Task: estimate the r2SCAN+rVV10 shifted to the HSE06 gap result for K$_{3}$MnZr$_{2}$Te$_{6}$ [C2/m, monoclinic].
Answer: n(0) 3.05, high-frequency relative permittivity 9.28, index of refraction at 589 nm 2.80, double refraction at long wavelengths 0.665, birefringence Δn at 589 nm 1.110 and energy at which direct absorption first reaches 1 per micrometre 0.77 eV

Q: What does vdW-DF2 give for Hg$_{2}$SiS$_{4}$ [I$\bar{4}$2m, tetragonal]?
A: The formation energy per atom is -0.65 eV atom⁻¹.

Q: What does r2SCAN give for Hg$_{4}$S$_{2}$SeTe [P$\bar{4}$m2, tetragonal]?
A: The formation energy per atom is -0.21 eV atom⁻¹.

Task: estimate the r2SCAN result for SrZnSi [P-6m2].
Answer: reflectance (λ = 450 nm) 26 %, reflectance (λ = 550 nm) 50 %, reflectance (λ = 633 nm) 51 % and reflectance (λ = 650 nm) 51 %

Q: What does HSE06 give for monoclinic distrontium silicate?
A: The calculated E$_{g}$^dir is 6.37 eV.

Q: What does r2SCAN with HSE06 band edges give for substitutional Al on the Zr site in Ruddlesden-Popper Ba$_{2}$ZrO$_{4}$ (remark: further charges may be stable)?
A: The no-phonon line energy for electron trapping by the defect in charge state 0 is 3.50 eV, the E$_{rel}$ (e⁻ capture at q = 0) is 0.97 eV, the avg. phonon energy (e⁻ capture at q = 0) is 50 meV, the lower bound on the Huang–Rhys factor S for electron capture in charge state 0 is 19.4, the classical activation energy for non-radiative electron capture by a centre of charge 0 is 1.64 eV and the luminescence band maximum for radiative capture of an electron by the defect with charge 0 is 2.53 eV.

Q: What does r2SCAN give for the (10$\bar{1}$) facet of YAuTe$_{2}$ [Cm, monoclinic] (remark: may be polar)?
A: The surface energy is 0.38 J/m².

Task: estimate the r2SCAN result for Ca$_{2}$La$_{4}$Pb$_{2}$ON [I4/mmm, tetragonal] (using the Ca$_{2}$La$_{4}$Sn$_{2}$ON cell parameters).
Answer: wavenumber of the lowest-lying optical phonon at the Brillouin zone centre (negative if imaginary) 52.17 1/cm

Q: What does r2SCAN+rVV10 with HSE06 band edges give for substitutional O on the Cl site in NbSe$_{2}$Cl$_{2}$ [P$\bar{1}$, triclinic] (2i Wyckoff site with reduced coordinates (0.16, 0.99, 0.78))?
A: The unpaired-spin count for q = 0 is 1 and the unpaired-spin count for q = -1 is 0.00.

Task: estimate the r2SCAN+rVV10 result for SrCa$_{2}$LaSe$_{4}$ [P2/m, monoclinic].
Answer: 400–700 nm absorption cross section per volume of a sphere in water in the small-particle limit 2.4 μm²/μm³ and 700–1350 nm absorption cross section per volume of a sphere in water in the small-particle limit 20 μm²/μm³

Task: estimate the r2SCAN result for ZrTi2Ni [Cmcm].
Answer: elastic modulus c$_{44}$ 29.9 GPa, elastic modulus c$_{55}$ 59.5 GPa and elastic modulus c$_{66}$ 79.7 GPa

Task: estimate the r2SCAN result for the (10-14) surface of V2CH [R-3m].
Answer: surface energy 2.31 J/m²

Q: What does r2SCAN give for Y2Rh2Bi [P4/mbm]?
A: The Rh–Rh nearest-neighbor distance is 2.84 Å, the minimum yttrium–rhodium bond distance d$_{min}$ is 2.84 Å and the minimum rhodium–bismuth bond distance d$_{min}$ is 3.00 Å.

Task: estimate the r2SCAN+U result for the (011) facet of GdY$_{3}$V$_{4}$O$_{16}$ [C222, orthorhombic].
Answer: surface energy 0.63 J/m²

Q: What does HSE06 + spin-orbit coupling give for the interface of In$_{0.75}$Ga$_{0.25}$As$_{0.0625}$P$_{0.3125}$Sb$_{0.625}$ with In$_{0.625}$Ga$_{0.375}$As$_{0.25}$Sb$_{0.75}$, pseudomorphic on Al$_{0.75}$Ga$_{0.25}$Sb(110)?
A: The valence band discontinuity ΔE$_{v}$ (positive if higher in the first layer) is -0.195 eV and the calculated E$_{g}$(second layer) is 0.214 eV.

Task: estimate the r2SCANh result for LiAgMgSiS$_{4}$ [Pc, monoclinic].
Answer: calculated E$_{g}$^dir 4.05 eV and volumetric mass density 2.94 g/cc